DFT results

crystal & symmetry & system & theory & remark & result \\
\hline
MgNiF5 & P21/c & - & r2SCAN+U & - & energy above the ground-state hull 44 meV per atom; density 3.76 g/cm³ \\
amorphous Si88La6Ta6 oxynitride with 22% N & - & - & DFT-HSE06 & a learned potential made the glass & theoretical gap with tail states 3.803 eV \\
trigonal LaBi2O6 & P-31m & - & DFT-r2SCAN & - & V/N 16.0 Å³ per atom \\
monoclinic NaErO2 & C2/c & missing sodium atom, crystallographic site 4e, x/a = 0, y/b = 0.06, z/c = 0.25 & r2SCAN with HSE06 band edges & further charges may be stable; 4f levels left out & acceptor ionization energy (-/0) 1.06 eV; charge-state transition level (-/0) under the CBM 4.81 eV \\